DFT results

optB88-vdW gives Ba3GaO (space group Pm-3m) a unit cell volume of 158.2 Å³, a number of formula units Z of 1 and a volume per atom of 31.64 Å³.
HSE gives BaSrSbCl (space group R3m) a unit cell volume (hexagonal axes, Z = 3) of 456.2 Å³.
r2SCAN+rVV10 gives CsCuBrCl₂ (space group I4/mcm) a unit cell volume (20 atoms) of 539.8 Å³.
r2SCAN+rVV10 gives Mg₃MoO₆ (space group R3̄) a unit cell volume (hexagonal axes) of 643.8 Å³, a number of atoms in the cell of 60 and a volume per atom of 10.73 Å³.
PET-OMat-S (machine-learned potential) predicts that RuAsSe (space group P2₁/c) has a unit cell volume of 215.8 Å³ and a number of formula units Z of 4.
r²SCAN gives La₄Zn₃ (space group R3̄) a unit cell volume (hexagonal axes) of 1148 Å³ and a number of formula units Z of 6.
PET-MAD (a learned potential that was trained on r2SCAN), at its own relaxed structure and not DFT's predicts that monoclinic Berthollet's salt has a unit cell volume of 171.0 Å³ and a number of atoms in the cell of 10.
HSE gives ordered In₀.₆Al₀.₄P (space group I4̄m2) a unit cell volume (20 atoms) of 469.6 Å³ and a volume per atom of 23.48 Å³.
PET-OMat-S (machine-learned potential) predicts that Ta₃C₂ (space group P4/mbm) has a unit cell volume of 122.5 Å³, a number of formula units Z of 2 and a volume per atom of 12.25 Å³.
LDA predicts that BAlAs₂ (space group P3m1) has a unit cell volume of 70.50 Å³ and a number of atoms in the cell of 4.
r²SCAN predicts that Ga₃AlO₆ (space group Pna2₁) has a unit cell volume of 393.2 Å³ and a number of formula units Z of 4.
MACE-MPA-0 (machine-learned potential) predicts that KYZr₂O₆ (space group P4/mmm) has a unit cell volume of 142.5 Å³ and a number of atoms in the cell of 10.